Computed values

CaLaCuGe3 in Fmmm by r2SCAN → N(E$_{F}$) 0.39 per eV per atom
Y2MgHf in P4/mmm by r2SCAN → N(E$_{F}$) 0.51 per eV per atom
Co1 Ga2 Se4 in P-3m1, trigonal by r²SCAN+rVV10 → N(E$_{F}$) 0.17 per eV per atom
Ag1 Ba2 In2 in C2/m, monoclinic by r2SCAN → N(E$_{F}$) 0.78 per eV per atom
Ge5 La5 Rh2 in C2/m, monoclinic by r2SCAN → N(E$_{F}$) 0.48 per eV per atom
Co3Ni3Ir in P63/m by r2SCAN → N(E$_{F}$) 0.87 per eV per atom
Cu2 K1 P2 Th1 in P-3m1, trigonal by r2SCAN → N(E$_{F}$) 0.36 per eV per atom
Cu1 Si2 Zr1 in P4/nmm, tetragonal by r2SCAN → N(E$_{F}$) 0.36 per eV per atom
Pd2 Y1 Zn9 in I4$_{1}$/amd, tetragonal by r2SCAN → N(E$_{F}$) 0.44 per eV per atom
Mg3 Sr1 Zn1 in P2$_{1}$/m, monoclinic by r2SCAN → N(E$_{F}$) 0.49 per eV per atom
Al10 La1 Mn2 in Cmcm, orthorhombic by r2SCAN → N(E$_{F}$) 0.37 per eV per atom
Ag1 Pt2 Rh1 in P4/mmm, tetragonal by r2SCAN → N(E$_{F}$) 0.78 per eV per atom